With DFT (r2SCAN), we obtain for Y2Rh12P7 [#147] an energy above hull of 19 meV/atom, a cohesive energy of 5.65 eV/atom, a states at Fermi level of 0.63 per eV per atom, an unenhanced Sommerfeld coefficient of 31.1 mJ/(mol K²) and a density of 8.94 g/cm³.
Calculations on Hf4Ni15Al [P4/mmm] with DFT (r2SCAN) yield an energy above hull of 14 meV/atom, a cohesive energy of 5.41 eV/atom, a states at Fermi level of 0.23 per eV per atom, an unenhanced Sommerfeld coefficient of 10.6 mJ/(mol K²), a density of 10.99 g/cm³ and a formation energy with spin-orbit coupling of -0.477 eV/atom.
With DFT (r2SCAN), we obtain for MgPdAgIn [#216] an energy above hull of 9 meV/atom, a cohesive energy of 3.20 eV/atom, a states at Fermi level of 0.28 per eV per atom, an unenhanced Sommerfeld coefficient of 2.68 mJ/(mol K²) and a density of 8.36 g/cm³.
With DFT (r2SCAN), we obtain for CeYBiO2 [#107] an energy above hull of 9 meV/atom, a cohesive energy of 6.11 eV/atom, a states at Fermi level of 0.50 per eV per atom, an unenhanced Sommerfeld coefficient of 5.85 mJ/(mol K²), a density of 7.46 g/cm³ and a formation energy with spin-orbit coupling of -2.897 eV/atom.
Calculations on Li2CuSn2 [#141] with DFT (r2SCAN) yield an energy above hull of 0.0 meV/atom, a cohesive energy of 3.04 eV/atom, a states at Fermi level of 0.26 per eV per atom, an unenhanced Sommerfeld coefficient of 3.05 mJ/(mol K²), a density of 5.56 g/cm³ and a formation energy with spin-orbit coupling of -0.322 eV/atom.
With DFT (r2SCAN), we obtain for Ta2NbW [#123] an energy above hull of 17 meV/atom, a cohesive energy of 7.62 eV/atom, a states at Fermi level of 1.07 per eV per atom, an unenhanced Sommerfeld coefficient of 10.08 mJ/(mol K²), a density of 15.24 g/cm³ and a formation energy with spin-orbit coupling of -0.040 eV/atom.
Calculations on TiNbInC [#187] with DFT (r2SCAN) yield an energy above hull of 0.0 meV/atom, a cohesive energy of 5.96 eV/atom, a states at Fermi level of 0.34 per eV per atom, an unenhanced Sommerfeld coefficient of 3.24 mJ/(mol K²) and a density of 7.26 g/cm³.
Calculations on Y2ScAl [#123] with DFT (r2SCAN) yield an energy above hull of 71 meV/atom, a cohesive energy of 4.16 eV/atom, a states at Fermi level of 0.82 per eV per atom, an unenhanced Sommerfeld coefficient of 7.72 mJ/(mol K²) and a density of 4.02 g/cm³.